CaPdIn2 (space group Cmcm)
functional: r2SCAN meta-GGA
unit cell volume (16 atoms): 363.7 Å³

RbCuO2 (space group Cmcm)
functional: r2SCAN meta-GGA
unit cell volume: 310.9 Å³
number of atoms in the cell: 16